r²SCAN gives Pt6Cu5Sn (space group Cmmm, no. 65) a unit cell volume (24 atoms) of 338.4 Å³.

r²SCAN gives LiAl3 (space group P63/mmc, no. 194) a unit cell volume of 127.6 Å³, a number of formula units Z of 2 and a volume per atom of 15.95 Å³.

GGA-PBEsol gives Ba2ZrS2Te2 (space group I4/mmm) a unit cell volume (14 atoms) of 425.7 Å³ and a volume per atom of 30.41 Å³.

MACE-MPA-0 (machine-learned potential) predicts that Na2LiSc6Nb3N12 (space group Fmm2, no. 42) has a unit-cell volume of 1103 Å³ and a number of atoms in the cell of 96.

r2SCAN+rVV10 predicts that Pb3F10 (space group C2/m) has a unit-cell volume (Z = 2) of 483.9 Å³.

GGA-PBE gives WMoO6 (space group P4/mmm) a unit cell volume (8 atoms) of 112.8 Å³ and a volume per atom of 14.10 Å³.

MACE-MPA-0 (machine-learned potential) gives Ag2GeTe2O (space group Cmc21) a cell volume (24 atoms) of 666.1 Å³.

r²SCAN predicts that KPt2Si (space group P-3m1, no. 164) has a volume of the conventional unit cell (Z = 1) of 96.52 Å³.